Computed values

With GW (G₀W₀@r²SCAN), we obtain for Sr5P8 (C2/m) a calculated least direct gap of 2.17 eV, a quasiparticle weight at valence top of 0.75, a quasiparticle weight at conduction bottom of 0.77, a calculated band gap with spin-orbit coupling of 2.10 eV and a calculated least direct gap with spin-orbit coupling of 2.17 eV.
Calculations on MoS2 (P-6m2) with HSE06 yield a calculated least direct gap of 2.10 eV and a calculated band gap with spin-orbit coupling of 1.53 eV.
Calculations on otavite (CdCO3) (R-3c) with HSE06 yield a calculated least direct gap of 5.63 eV and a calculated band gap with spin-orbit coupling of 4.75 eV.
Calculations on MnSbO4 (Pnc2, No. 30) with r²SCAN+U yield a calculated least direct gap of 0.32 eV and a calculated band gap with spin-orbit coupling of 0.31 eV.
With HSE06, we obtain for Cs2Mg(SeO4)2·6H2O (P2_1/c, No. 14) a calculated least direct gap of 6.20 eV and a calculated band gap with spin-orbit coupling of 6.19 eV.
With HSE06, we obtain for Ca11(CN2)2N6 (P4_2/mnm, No. 136) a calculated least direct gap of 1.63 eV and a calculated band gap with spin-orbit coupling of 1.63 eV.
With HSE06, we obtain for Sr8Ga16S31 (P1, No. 1) a calculated least direct gap of 2.79 eV, a calculated band gap with spin-orbit coupling of 2.79 eV, a density of 3.53 g/cm³ and an energy above competing phases of 26 meV/atom.
Calculations on Na2SrZnAs2 (Pmc2_1, No. 26) with HSE06 yield a calculated least direct gap of 0.66 eV and a calculated band gap with spin-orbit coupling of 0.62 eV.
With HSE06, we obtain for BiNOF6 (P-1) a calculated least direct gap of 4.97 eV.
Calculations on UH4I5 (I4, No. 79) with HSE06 yield a calculated least direct gap of 1.63 eV.
With HSE06, we obtain for RbUI6 (C2/m, No. 12) a calculated least direct gap of 1.61 eV.
With r²SCAN+rVV10, we obtain for Tl2CdUS4 (P2/m, No. 10) a calculated least direct gap of 0.68 eV and a calculated band gap with spin-orbit coupling of 0.23 eV.
With HSE06, we obtain for CsK3O2 (Pn-3m) a calculated least direct gap of 2.73 eV and a calculated band gap with spin-orbit coupling of 2.69 eV.
With HSE06, we obtain for Al2O3 (P4/m, No. 83) a calculated least direct gap of 6.67 eV. When Al2O3 (α, R-3c) is measured, the band gap is 8.7 eV (single crystal).
With HSE06, we obtain for Na2CaThSe4 (P2/m, No. 10) a calculated least direct gap of 2.69 eV, a calculated band gap with spin-orbit coupling of 2.59 eV and a calculated least direct gap with spin-orbit coupling of 2.59 eV.
Calculations on TlSn(SO4)2 (R-3, No. 148) with HSE06 yield a calculated least direct gap of 1.41 eV and a calculated band gap with spin-orbit coupling of 1.37 eV.